r2SCAN predicts that CuAu-ordered CuAlS₂ has a phonon contribution to the Helmholtz free energy (T = 50 K) of 46 meV/atom, a phonon contribution to the Helmholtz free energy (T = 100 K) of 44 meV/atom, a phonon contribution to the Helmholtz free energy (T = 200 K) of 30 meV/atom, a phonon contribution to the Helmholtz free energy (T = 298 K) of 7 meV/atom, a phonon contribution to the Helmholtz free energy (T = 600 K) of -103 meV/atom and a phonon contribution to the Helmholtz free energy (T = 1000 K) of -308 meV/atom.